Computed values

SnVSe4 (space group Pc, No. 7) by DFT (PBEsol) (remark: another spin order may be lower) -> net moment 1.01 μB/formula unit
MnCoC2 (space group Pm, No. 6) by MS-B86bl (remark: another spin order may be lower) -> total spin moment 3.07 μB/formula unit